Formula & Space group & Theory & Calculated whole band gap of the insulating spin [eV] \\
\hline
Sr$_7$CaCo$_2$Fe$_6$O$_{24}$ & Amm2 & r2SCAN+U & 0.27 \\